First-principles data

Crystal; Space group; Method; Result
C11H8Cl2N2OS; P-1; r2SCAN+rVV10; "EFG tensor eigenvalue V_zz for O -14.6 ×10²¹ V/m²; EFG asymmetry (O) 0.12; absolute value of eQV_zz/h at the oxygen nucleus 9.03 MHz; highest pure quadrupole resonance frequency of oxygen 2.70 MHz; EFG tensor eigenvalue V_zz for S 16.7 ×10²¹ V/m²; EFG asymmetry (S) 0.54"
Na2Nb2(P2O7)3; P6_3/m; DFT (r2SCAN); "EFG tensor eigenvalue V_zz for Nb 2.43 ×10²¹ V/m²; EFG asymmetry (Nb) 0.00; absolute value of eQV_zz/h at the niobium nucleus 18.8 MHz; highest pure quadrupole resonance frequency of niobium 3.14 MHz; EFG tensor eigenvalue V_zz for P -5.75 ×10²¹ V/m²; EFG asymmetry (P) 0.56"
CaCu4Si3; P4/mmm; DFT (r2SCAN); "EFG tensor eigenvalue V_zz for Ca 0.64 ×10²¹ V/m²; EFG asymmetry (Ca) 0.00; absolute value of eQV_zz/h at the calcium nucleus 0.630 MHz; highest pure quadrupole resonance frequency of calcium 0.135 MHz; EFG tensor eigenvalue V_zz for Cu 2.05 ×10²¹ V/m²; EFG asymmetry (Cu) 0.22"
C10H5Cl4NS2; P2_1; r2SCAN+rVV10; "EFG tensor eigenvalue V_zz for N -8.66 ×10²¹ V/m²; EFG asymmetry (N) 0.14; absolute value of eQV_zz/h at the nitrogen nucleus 4.28 MHz; highest pure quadrupole resonance frequency of nitrogen 3.36 MHz"
Rh3SnBi2; Cmcm; DFT (r2SCAN); "EFG tensor eigenvalue V_zz for Sn 7.45 ×10²¹ V/m²; EFG asymmetry (Sn) 0.07; EFG tensor eigenvalue V_zz for Bi 20.7 ×10²¹ V/m²; EFG asymmetry (Bi) 0.18; absolute value of eQV_zz/h at the bismuth nucleus 211 MHz; highest pure quadrupole resonance frequency of bismuth 35.1 MHz"
Rh2AgB; P-3m1; DFT (r2SCAN); "EFG tensor eigenvalue V_zz for Rh -1.63 ×10²¹ V/m²; EFG asymmetry (Rh) 0.00; EFG tensor eigenvalue V_zz for Ag -2.70 ×10²¹ V/m²; EFG asymmetry (Ag) 0.00; EFG tensor eigenvalue V_zz for B 0.00 ×10²¹ V/m²"
CeNiZn; P-62m; DFT (r2SCAN); "EFG tensor eigenvalue V_zz for Zn 1.36 ×10²¹ V/m²; EFG asymmetry (Zn) 0.40; absolute value of eQV_zz/h at the zinc nucleus 4.01 MHz; highest pure quadrupole resonance frequency of zinc 1.17 MHz"
Tl2NpGeS4; P2/m; r2SCAN+rVV10; "EFG tensor eigenvalue V_zz for Ge 1.54 ×10²¹ V/m²; EFG asymmetry (Ge) 0.14; absolute value of eQV_zz/h at the germanium nucleus 7.30 MHz; highest pure quadrupole resonance frequency of germanium 1.21 MHz"